First-principles data

With r2SCAN, we obtain for NaSr4GdYAlB6O18 (P1) a cell volume of 377.6 Å³, a number of formula units Z of 1 and a volume per atom of 11.80 Å³.

Calculations on MgHgZn4O6 (magnesium mercury zinc oxide) (Cm) with PBEsol yield a cell volume (24 atoms) of 304.2 Å³.

Calculations on B1 InN with MS-B86bl yield a cell volume of 102.8 Å³, a number of atoms in the cell of 8 and a volume per atom of 12.84 Å³.

With MS0, we obtain for Pt2CoAl3 intermetallic (P4/mmm) a cell volume (Z = 1) of 78.93 Å³.

Calculations on Heusler Ni2MnSn (Fm-3m) with PBEsol yield a cell volume of 211.8 Å³ and a number of formula units Z of 4.

With HSE06, we obtain for BaAgBiSe3 (barium silver bismuth selenide) (P21/m) a cell volume of 350.6 Å³, a number of formula units Z of 2 and a volume per atom of 29.22 Å³.

With optB86b-vdW, we obtain for D03 GaFe3 a cell volume (16 atoms) of 185.9 Å³.

Calculations on HfTe3 (P21/m) with r2SCAN+rVV10 yield a cell volume (Z = 2) of 232.9 Å³.

With r2SCAN, we obtain for HfZrSe4 (P-4m2) a cell volume of 143.3 Å³ and a number of atoms in the cell of 6.

Calculations on Ta4Au (Fmmm) with HSE06 yield a cell volume of 357.2 Å³ and a number of formula units Z of 4.

Calculations on HfZr5O6 (hafnium zirconium oxide) (P-62m) with HSE06 yield a cell volume of 152.0 Å³ and a number of atoms in the cell of 12.

With r2SCAN, we obtain for Zr2V3Ni (P63/mmc) a cell volume (Z = 2) of 191.2 Å³.

With r2SCAN, we obtain for ScNbN2 (R-3m) a cell volume (hexagonal axes, Z = 3) of 130.7 Å³.

With MACE-MPA-0 (machine-learned potential), we obtain for Ge5Si10C (P3m1) a cell volume (Z = 1) of 323.5 Å³ and a volume per atom of 20.22 Å³.

Calculations on AlNb3Si2Sb3 (Pmmn) with r2SCAN yield a cell volume (18 atoms) of 336.1 Å³ and a volume per atom of 18.67 Å³.

With optB88-vdW, we obtain for W3MoS6Se2 (P3m1) a cell volume of 228.3 Å³, a number of atoms in the cell of 12 and a volume per atom of 19.02 Å³.

Calculations on Li2AsPSe4 (P1) with PBE yield a cell volume of 179.2 Å³, a number of atoms in the cell of 8 and a volume per atom of 22.40 Å³.

With BEEF-vdW, we obtain for SnHgAg2SeS3 (Cm) a cell volume (Z = 2) of 434.0 Å³.

With rigid-ion Morse (force field), we obtain for SrNi3O4 (strontium nickel oxide) (Pm-3n) a cell volume (16 atoms) of 198.4 Å³ and a volume per atom of 12.40 Å³.

Calculations on AlPd6Au intermetallic (P4/mmm) with PBEsol yield a cell volume (Z = 1) of 117.7 Å³.

Calculations on Sr4O3F2 (R-3m) with r2SCAN yield a cell volume (hexagonal axes, Z = 3) of 455.2 Å³.

Calculations on Th6PtCd2 intermetallic (P-62m) with r2SCAN yield a cell volume (9 atoms) of 259.3 Å³ and a volume per atom of 28.81 Å³.

Calculations on In2O3 (indium oxide) (Pbcn) with PET-OMat-S (machine-learned potential) yield a cell volume (20 atoms) of 257.1 Å³.

Calculations on orthorhombic NiGdO3 with r2SCAN yield a cell volume of 214.6 Å³ and a number of formula units Z of 4.

With PET-MAD-S 1.6 (machine-learned potential), we obtain for hexagonal TaB2 a cell volume of 27.36 Å³ and a number of atoms in the cell of 3.

With PBE, we obtain for Pb3SnF10 (Pmmm) a cell volume of 203.6 Å³ and a number of atoms in the cell of 14.

Calculations on Sc5SiSe5 (C2/m) with r2SCAN yield a cell volume of 484.2 Å³, a number of atoms in the cell of 22 and a volume per atom of 22.01 Å³.

With r2SCAN, we obtain for NaZnN (sodium zinc nitride) (Cmme) a cell volume of 179.8 Å³ and a number of formula units Z of 4.

With EAM (force field), we obtain for Cu2Ag intermetallic (C2/m) a cell volume (12 atoms) of 164.0 Å³ and a volume per atom of 13.66 Å³.

With r2SCAN, we obtain for Li2SrAl2Ge2 (R-3m) a cell volume (hexagonal axes) of 411.2 Å³, a number of atoms in the cell of 21 and a volume per atom of 19.58 Å³.

With LDA, we obtain for Ti5Mo4Al intermetallic (P4/mmm) a cell volume (Z = 1) of 150.6 Å³.

Calculations on Ti2CN (P-3m1) with PBE yield a cell volume (4 atoms) of 39.80 Å³.